Calculated properties

| Formula | Symmetry | Case | Functional | Remark | Result |
|---|---|---|---|---|---|
| HfO2/crystalline PdTa interface, interfacial oxygen 7 nm⁻² | - | - | r2SCAN | a learned potential made the glass | metal work function after separation from the dielectric 5.326 eV; work per unit area to separate the interface without relaxation 3.285 J m⁻² |
| Cs2RbInBi2 | Ibam | - | r2SCAN+rVV10 | - | indium 5p occupation number per atom 1.9; bismuth 6s occupation number per atom 1.7; Bi 6s-band center vs. VBM (occupied states) -9.84 eV; bismuth 6p occupation number per atom 4.1; Bi 6p-band center vs. VBM (occupied states) -1.00 eV |
| monoclinic Cu2GeS3 | Cc | Ge vacancy | r2SCAN with HSE06 band edges | - | number of unpaired electrons in the 0 charge state 0.00; number of unpaired electrons in the -2 charge state 0.00; number of unpaired electrons in the -3 charge state 1 |
| Mn3Co | P-1 | - | r2SCAN | metallic, and in good metals electrons carry most of the heat | B/G 1.66; longitudinal elastic wave velocity (v_l) 5.14 km s⁻¹; shear wave velocity 2.97 km s⁻¹; average elastic wave velocity v_m 3.30 km s⁻¹; Debye temperature 418 K; minimum phonon thermal conductivity 1.1 W/m-K |